r²SCAN run on Sc2CuSn6 (#65) finished: dNN(Cu–Sn) = 2.72 Å, closest Sn–Sn contact distance = 2.94 Å, dNN(Sc–Sn) = 3.13 Å
HSE run on Y2Ni2Ga (#71) finished: mean density of states in a window of roughly ±0.2 eV centred on EF = 0.442 states/eV per atom
r²SCAN run on LaMnOTe2 (C2/m) finished: dNN(Mn–O) = 2.21 Å, dNN(La–O) = 2.38 Å, dNN(Mn–Te) = 2.75 Å
r²SCAN run on Ba3In3Ga (#12) finished: elastic constant C11 = 39.3 GPa, elastic constant C12 = 20.5 GPa, elastic constant C13 = 14.4 GPa, elastic constant C22 = 40.5 GPa, elastic constant C23 = 16.8 GPa, elastic constant C33 = 58.5 GPa